Calculated properties

Calculations on hole transport in SrY2Si3O10 (P-1, #2) with HSE06 + SOC (remark: The holes are so heavy that they may hop rather than move in bands, which the calculation assumes) yield a (PF/τ)_max (300 K) of 5.8 ×10¹⁰ W/(m K² s), a (PF/τ)_max (600 K) of 7.1 ×10¹⁰ W/(m K² s) and a (PF/τ)_max (900 K) of 7.9 ×10¹⁰ W/(m K² s).

Calculations on electron transport in Ag2TeSe (Cm, #8) with r²SCAN + SOC (remark: The undoped crystal's own electrons and holes change the coefficient by 10 μV/K or more up to 10²¹ per cm³ at 300 K, up to 10²¹ at 600 K and up to 10²¹ at 900 K, and the second set's often at heavier doping and lower temperature too. Those values hang on the overlap, and on giving electrons and holes the same relaxation time. r2SCAN can close a real gap. HSE06 gives these bands no gap) yield a (PF/τ)_max (300 K) of 1.0 ×10¹⁰ W/(m K² s), a (PF/τ)_max (600 K) of 4.9 ×10¹⁰ W/(m K² s) and a (PF/τ)_max (900 K) of 11 ×10¹⁰ W/(m K² s).

With r²SCAN + SOC, we obtain for electron transport in lithium cerium oxide Li8CeO6 (R-3, #148) (remark: The electrons are so heavy that they may hop rather than move in bands, which the calculation assumes) a (PF/τ)_max (300 K) of 0.13 ×10¹⁰ W/(m K² s), a (PF/τ)_max (600 K) of 0.074 ×10¹⁰ W/(m K² s) and a (PF/τ)_max (900 K) of 0.083 ×10¹⁰ W/(m K² s).

With HSE06 + SOC, we obtain for electron transport in yttrium magnesium copper phosphide YMgCuP2 (P3m1, #156) a (PF/τ)_max (300 K) of 12 ×10¹⁰ W/(m K² s), a (PF/τ)_max (600 K) of 42 ×10¹⁰ W/(m K² s) and a (PF/τ)_max (900 K) of 79 ×10¹⁰ W/(m K² s).